Calculated properties

r2SCAN meta-GGA run on orthorhombic Ca3Ag4In4 (Immm, orthorhombic) finished: shortest Ag–In distance = 2.77 Å, shortest Ca–Ag distance = 3.29 Å
r2SCAN meta-GGA run on triclinic Ag2Au3 (P-1, triclinic) finished: distance between nearest silver atoms = 2.89 Å, distance between nearest gold atoms = 2.89 Å, shortest Ag–Au distance = 2.90 Å